DFT results

| crystal | space group | theory | enthalpy of formation [eV per atom] |
|---|---|---|---|
| La4Ni3Zn | Pmm2, No. 25 | DFT-r2SCAN | -0.26 |
| Ir6ZnGa5 | Immm, No. 71 | DFT-r2SCAN | -0.45 |
| RbTl2RhBr6 | P21/c, No. 14 | r²SCAN+rVV10 | -0.97 |
| dravite tourmaline NaMg3Al6Si6O18(BO3)3(OH)4 | - | DFT-r2SCAN | -2.86 |
| CsKAg2Te2 | P-3m1 | MS-PBEl | -0.69 |
| ordered Sc0.5In0.5N | R-3m, No. 166 | WC | -1.16 |
| Ga2Al2PAs3 | Pmm2 | PET-OMat-S (machine-learned potential) | -0.43 |
| SrMgMo2N4 | P-3m1, No. 164 | DFT-r2SCAN | -0.89 |
| LaMg2Si2 | P-3m1, No. 164 | optB88-vdW | -0.38 |
| ordered HgSe0.75Te0.25 | Amm2, No. 38 | DFT-r2SCAN | -0.23 |
| AgAu7Ga2 | I4/mmm, No. 139 | DFT-r2SCAN | -0.09 |
| KCu4AsS4 | P21, No. 4 | PBE0 | -0.51 |